Calculated properties

[r2SCAN] TaW8 (space group I4/mmm) (remark: metallic, and in good metals electrons carry most of the heat): bulk over shear modulus = 2.06, longitudinal sound speed = 5.16 km/s, transverse sound speed = 2.80 km/s, mean sound speed = 3.13 km/s, Debye temperature = 369 K, minimum lattice thermal conductivity = 0.94 W/(m K)
[r2SCAN] ScZrCuZn (space group F-43m) (remark: metallic, and in good metals electrons carry most of the heat): bulk over shear modulus = 2.48, longitudinal sound speed = 5.05 km/s, transverse sound speed = 2.58 km/s, mean sound speed = 2.89 km/s, Debye temperature = 330 K, minimum lattice thermal conductivity = 0.83 W/(m K)
[r2SCAN] La2Pd3AgAl4 (space group P-4m2) (remark: metallic, and in good metals electrons carry most of the heat): bulk over shear modulus = 5.03, longitudinal sound speed = 4.31 km/s, transverse sound speed = 1.71 km/s, mean sound speed = 1.94 km/s, Debye temperature = 212 K, minimum lattice thermal conductivity = 0.58 W/(m K)
[r2SCAN] Ca4SbPO (space group I4mm): bulk over shear modulus = 1.39, longitudinal sound speed = 5.77 km/s, transverse sound speed = 3.50 km/s, mean sound speed = 3.86 km/s, Debye temperature = 400 K, minimum lattice thermal conductivity = 0.86 W/(m K)
[r2SCAN] CaLaPt4In2 (space group P-6m2) (remark: metallic, and in good metals electrons carry most of the heat): bulk over shear modulus = 2.90, longitudinal sound speed = 3.58 km/s, transverse sound speed = 1.74 km/s, mean sound speed = 1.96 km/s, Debye temperature = 210 K, minimum lattice thermal conductivity = 0.51 W/(m K)
[r2SCAN] BaNiSi (space group Cmce) (remark: metallic, and in good metals electrons carry most of the heat): bulk over shear modulus = 2.46, longitudinal sound speed = 4.23 km/s, transverse sound speed = 2.17 km/s, mean sound speed = 2.43 km/s, Debye temperature = 250 K, minimum lattice thermal conductivity = 0.57 W/(m K)
[r2SCAN] Ca2Ga3Si (space group Pmm2) (remark: metallic, and in good metals electrons carry most of the heat): bulk over shear modulus = 1.25, longitudinal sound speed = 5.51 km/s, transverse sound speed = 3.43 km/s, mean sound speed = 3.78 km/s, Debye temperature = 400 K, minimum lattice thermal conductivity = 0.87 W/(m K)
[r2SCAN+rVV10] Ba2HfS4 (space group I4/mmm): bulk over shear modulus = 1.90, longitudinal sound speed = 4.64 km/s, transverse sound speed = 2.58 km/s, mean sound speed = 2.88 km/s, Debye temperature = 285 K, minimum lattice thermal conductivity = 0.60 W/(m K)
[r2SCAN] Ti2Mn2Fe2GaAl (space group P-4m2) (remark: metallic, and in good metals electrons carry most of the heat): bulk over shear modulus = 1.70, longitudinal sound speed = 5.56 km/s, transverse sound speed = 3.19 km/s, mean sound speed = 3.55 km/s, Debye temperature = 441 K, minimum lattice thermal conductivity = 1.2 W/(m K)
[r2SCAN] ZrPd6Al (space group P4/mmm) (remark: metallic, and in good metals electrons carry most of the heat): bulk over shear modulus = 2.49, longitudinal sound speed = 5.23 km/s, transverse sound speed = 2.67 km/s, mean sound speed = 2.99 km/s, Debye temperature = 359 K, minimum lattice thermal conductivity = 0.96 W/(m K)
[r2SCAN] Pt3GeBi2 (space group Cmcm) (remark: metallic, and in good metals electrons carry most of the heat): bulk over shear modulus = 3.86, longitudinal sound speed = 3.42 km/s, transverse sound speed = 1.50 km/s, mean sound speed = 1.70 km/s, Debye temperature = 184 K, minimum lattice thermal conductivity = 0.47 W/(m K)
[r2SCAN] CuGeSiP3 (space group Cm): bulk over shear modulus = 1.61, longitudinal sound speed = 6.80 km/s, transverse sound speed = 3.96 km/s, mean sound speed = 4.40 km/s, Debye temperature = 495 K, minimum lattice thermal conductivity = 1.2 W/(m K)